DFT results

monoclinic MoDyO$_{4}$Cl (space group C2/m) by r2SCAN => strongest infrared line 771 cm-1, strongest infrared line's intensity 1482 km/mol, total infrared intensity 5339 km/mol, highest polar longitudinal frequency 1003 cm-1
ScZn3P3 (space group P63/mmc) by r2SCAN => hole mass (in the ab plane) 0.31 m_e, hole mass (along c) 0.73 m_e
Rh$_{2}$BaGeP, (100) slab, ≈8 Å thick, Rh → Co substitution at the outermost Rh sites by HSE06 => theoretical band gap 0.0 eV
monoclinic PtGe$_{2}$Te$_{2}$Se$_{2}$ (space group C2/m) by r2SCAN+rVV10 => exfoliation energy 20.9 meV/Å², exfoliation energy 65 meV/atom, layer ionisation energy 5.71 eV
monoclinic SnCr$_{2}$GeO$_{8}$ (space group C2/m) by r2SCAN+U => mean Bader basin volume (Cr) 6.9 Å³, mean Bader basin volume (Sn) 9.5 Å³, mean Bader basin volume (Ge) 6.1 Å³, mean Bader basin volume (O) 11.5 Å³
BiAuSe2 (space group R-3m) by HSE06 => theoretical least direct gap 1.98 eV, theoretical band gap with spin-orbit coupling 0.65 eV, theoretical least direct gap with spin-orbit coupling 1.21 eV
triclinic AuNpP$_{2}$O$_{8}$ (space group P$\bar{1}$) by r2SCAN+U => net magnetic moment 0.2 μB per atom
LaPd8Au4 (space group I4/mmm) by r2SCAN => reflectance (450 nm) 51 %, reflectance (550 nm) 55 %, reflectance (633 nm) 56 %, reflectance (650 nm) 56 %
CaLa2Rh2 (space group P4/mbm) by r2SCAN => mean Bader basin volume (Ca) 18.4 Å³, mean Bader basin volume (La) 23.9 Å³, mean Bader basin volume (Rh) 30.2 Å³
orthorhombic BaK$_{4}$Si$_{3}$O$_{9}$ (space group Ama2) by r2SCAN => isochoric specific heat at 298 K 0.607 J/(g K)
monoclinic Pt$_{2}$SeS$_{3}$ (space group C2/m) by r2SCAN+rVV10 => rms displacement along one axis at 0 K (Pt) 0.028 Å, rms displacement along one axis at 0 K (Se) 0.038 Å, rms displacement along one axis at 0 K (S) 0.046 Å
CuAgTe4O10 (space group P-1) by rVV10 => formation energy -0.9 eV per atom
1L-MoTeS/1L-Mo$_{x}$W$_{1-x}$Se$_{2}$ (x = 0.25) by HSE06 with r2SCAN's spin-orbit shift => theoretical lower sheet's gap 1.74 eV, theoretical upper sheet's gap 1.49 eV
Ge$_{33}$Sb$_{13}$Se$_{11.9}$S$_{42.1}$ glass by HSE06 (remark: a learned potential made the glass) => theoretical gap without tail states 2.129 eV
triclinic C$_{14}$H$_{14}$IN$_{3}$ (space group P$\bar{1}$) by r2SCAN+rVV10 => electrons per atom (filled shells, I 5p) 5.7, band centre from the valence band top (filled shells, I 5p) -0.12 eV
orthorhombic BiNO$_{4}$ (space group Aem2) by rVV10 (remark: without LO-TO splitting) => highest zone-center phonon frequency 1522 cm⁻¹
thortveitite-type Mg$_{2}$P$_{2}$O$_{7}$ by HSE06 => theoretical least direct gap 7.76 eV, density 3.14 g/cm³, energy above competing phases 6 meV/atom [expt.: Mg2P2O7 (monoclinic, P21/c): density = 3.06 g/cm³]
cubic IrAmBa$_{2}$O$_{6}$ (space group Fm$\bar{3}$m) by HSE06 => theoretical gap of one spin 4.65 eV
tetragonal Pt$_{2}$CrV (space group P4/mmm), 1/1 superlattice by TM => density of states within about 0.4 eV of the Fermi level 0.907 states/eV per atom, spin polarisation near the Fermi level 16.81 %, largest spin moment on one atom 0.858 μB
triclinic (C$_{10}$H$_{6}$)(C$_{8}$H$_{4}$N$_{2}$) (space group P$\bar{1}$) by r2SCAN+rVV10 => elastic constant (C45) -11.1 GPa, elastic constant (C46) 9.7 GPa, elastic constant (C56) -7.1 GPa
YScC3N6 (space group Cm), 1 + 1 superlattice by PBEsol => onset of strong absorption (10 per μm) 3.114 eV, reflectance at 589 nm 21.08 %, refractive index at 589 nm 2.698, extinction coefficient at 589 nm 0.011, refractive index at 193 nm 2.021, extinction coefficient at 193 nm 1.409
orthorhombic RhNi$_{2}$B (space group Cmcm) by r2SCAN + SOC => orbital moments (spins along c, Ni) 0.013 μB
tetragonal Al$_{2}$SnB$_{2}$O$_{6}$F$_{2}$ (space group I4$_{1}$/amd), $\mathrm{Va_{F}}$ defect by r2SCAN with HSE06 band edges => zero phonon line (hole capture at charge 0) 3.98 eV, relaxation energy (hole capture at charge 0) 2.16 eV, mean phonon energy (hole capture at charge 0) 64 meV, lower bound on the Huang Rhys factor (hole capture at charge 0) 33.8, classical barrier to nonradiative capture (hole capture at charge 0) 0.38 eV, emission peak if radiative (hole capture at charge 0) 1.82 eV
rhombohedral RhNi$_{2}$Ba$_{2}$ (space group R$\bar{3}$m) by r2SCAN+rVV10 => states at the Fermi level per eV per atom of its element (Ba 5d) 0.31, states at the Fermi level per eV per atom of its element (Ni 3d) 0.44, states at the Fermi level per eV per atom of its element (Rh 4d) 0.47
orthorhombic AgLaBaSi$_{3}$ (space group Fmmm) by r2SCAN => field gradient Vzz (Ba) 5.95 ×10²¹ V/m², field gradient's asymmetry (Ba) 0.20, quadrupole coupling size (Ba) 33.9 MHz, highest NQR line (Ba) 17.1 MHz, field gradient Vzz (La) 1.43 ×10²¹ V/m², field gradient's asymmetry (La) 0.14
Ga3AlO6 (space group P-1) by an independent-particle absorption spectrum (r2SCAN, shifted to HSE06's gap) => theoretical height of the onset of absorption above the band gap 0.10 eV, birefringence at 589 nm 0.016, refractive index at 589 nm 1.84
71.1SiO$_{2}$·11.1Al$_{2}$O$_{3}$·17.8TiO$_{2}$ glass by r2SCAN+rVV10 (remark: a learned potential made the glass; this method failed its lab check; its conductivities tend to be low) => Allen-Feldman thermal conductivity at 300 K 0.937 W/(m K), thermal diffusivity at 300 K 0.503 mm²/s
orthorhombic Ga$_{2}$Hf (space group Imma) by r2SCAN => mean Bader charge (Hf) 1.33 e, mean Bader charge (Ga) -0.66 e
ScZr2InN (space group P4/mmm) by r2SCAN => field gradient Vzz (N) 1.00 ×10²¹ V/m², field gradient's asymmetry (N) 0.00, quadrupole coupling size (N) 0.494 MHz, highest NQR line (N) 0.370 MHz
monoclinic Zn$_{16}$Si$_{16}$CSb$_{31}$(001) surface (space group C2) by r2SCAN => surface energy 0.7 J/m²
Mo5Pt3 (space group Cmmm) by r2SCAN => states at the Fermi level per eV per atom of its element (Mo 4d) 0.77, states at the Fermi level per eV per atom of its element (Pt 5d) 0.31
tetragonal Sn$_{2}$Au$_{2}$Ba (space group I4/mmm) by PBEsol => lowest optical phonon at the zone centre (negative if imaginary) 44.21 cm⁻¹